Compound; Space group; Method; Density [g/cm³]; Cohesive energy [eV/atom]
Co5 Hf4 Mg1 Sb5 Te1 Ti1; P3m1; DFT-r2SCAN; 9.02; 4.77